Crystal  Space group  System  Method  Result
ErPO4  I41/amd  Zr on Er's site, in the growth that favours it most  r2SCAN with HSE06 band edges  formation energy with Fermi level at valence band top (charge +1) -3.81 eV; formation energy with Fermi level at valence band top (charge 0) 1.46 eV; formation energy with Fermi level at valence band top (charge -1) 9.27 eV
tetragonal HgMgTe<sub>2</sub>  No. 122  Te vacancy (VTe), defect formation energy minimized over growth conditions  r2SCAN+rVV10 with HSE06 band edges  formation energy with Fermi level at valence band top (charge +2) 0.45 eV; formation energy with Fermi level at valence band top (charge 0) 1.79 eV